{"compound": "Li2Cu3", "space_group": "P-1", "method": "r2SCAN meta-GGA", "cell volume (10 atoms) [Å³]": 131.6}
{"compound": "Ga4SbP3", "space_group": "P-43m", "method": "GGA-PBE", "volume of the unit cell [Å³]": 186.3, "number of formula units Z": 1}
{"compound": "PbGeSi14", "space_group": "P-42m", "method": "GGA-PBEsol", "volume of the unit cell [Å³]": 339.0, "number of formula units Z": 1}
{"compound": "UPdPt4", "space_group": "F-43m", "method": "r2SCAN meta-GGA", "unit cell volume (24 atoms) [Å³]": 411.7, "volume per atom [Å³]": 17.15}
{"compound": "Y3ScO6", "space_group": "Ia-3", "method": "r2SCAN meta-GGA", "unit cell volume [Å³]": 1132, "number of atoms in the cell": 80}
{"compound": "BiMnS2Cl", "space_group": "Pnma", "method": "r2SCAN meta-GGA", "cell volume [Å³]": 452.6, "number of formula units Z": 4}
{"compound": "LaCu2Ni3", "space_group": "P6/mmm", "method": "HSEsol", "cell volume [Å³]": 84.72, "number of atoms in the cell": 6, "volume per atom [Å³]": 14.12}
{"compound": "V2Pd8Al", "space_group": "C2/m", "method": "r2SCAN meta-GGA", "unit cell volume [Å³]": 321.2, "number of atoms in the cell": 22, "volume per atom [Å³]": 14.60}
{"compound": "BaMg2AuCd", "space_group": "I4mm", "method": "GGA-PBEsol", "unit cell volume (Z = 2) [Å³]": 263.4, "volume per atom [Å³]": 26.34}
{"compound": "LaOBr", "space_group": "P4/nmm", "method": "GGA-PBEsol", "cell volume V (Z = 2) [Å³]": 124.3, "volume per atom [Å³]": 20.71}
{"compound": "IrAl3", "space_group": "C2/m", "method": "SevenNet-l3i5 (machine-learned potential)", "conventional cell volume [Å³]": 119.0, "number of formula units Z": 2}
{"compound": "RbAs2S4", "space_group": "P-1", "method": "r2SCAN+rVV10", "unit cell volume [Å³]": 348.0, "number of formula units Z": 2}
{"compound": "Tl2Sn2S5", "space_group": "R3", "method": "r2SCAN meta-GGA", "unit cell volume (hexagonal axes) [Å³]": 1635, "number of atoms in the cell": 54}
{"compound": "Ge6H22N2O6P2", "space_group": "P21/c", "method": "rVV10", "volume of the unit cell [Å³]": 953.2, "number of atoms in the cell": 76}
{"compound": "Sr2Y2Cu2SeSTe4", "space_group": "Amm2", "method": "MACE-MPA-0 (machine-learned potential)", "unit cell volume [Å³]": 657.4, "number of atoms in the cell": 24}
{"compound": "HfSiC2", "space_group": "P3m1", "method": "PET-OMat-S (machine-learned potential)", "unit cell volume (Z = 4) [Å³]": 212.9}